strontium nickel iridium arsenide (Sr3Ni4Ir2As6) (Immm) was studied in DFT-r2SCAN, where its interband ε2 (0.5 eV) equals 44, its interband ε2 (0.75 eV) equals 38, its interband ε2 (1 eV) equals 24, its interband ε2 (1.25 eV) equals 17, its interband ε2 (1.5 eV) equals 14 and its interband ε2 (2 eV) equals 11.